{"formula": "orthorhombic CrB (010)/cubic SrTiO₃ (100)", "xc": "r²SCAN+rVV10", "remark": "this method failed a lab check: work of separation", "interface separation energy [J m⁻²]": 2.72}
{"formula": "TaN (112̄0) (P6̄m2)/orthorhombic MgSiN₂ (010)", "xc": "r²SCAN+rVV10", "remark": "this method failed a lab check: work of separation", "interface separation energy [J m⁻²]": 3.13}
{"formula": "tetragonal Ti₂N (110)/cubic TiC (100)", "xc": "r²SCAN+rVV10", "interface separation energy [J m⁻²]": 3.66, "shortest nearest-neighbor distance across the interface [Å]": 2.00, "Φ(Ti₂N) − Φ(TiC) [eV]": -1.27}
{"formula": "cubic NaH (100)/monoclinic Lu₂Si₂O₇ (110)", "xc": "r²SCAN+rVV10", "interface separation energy [J m⁻²]": 0.83, "shortest nearest-neighbor distance across the interface [Å]": 2.22, "dipole potential step across the interface [eV]": -1.21}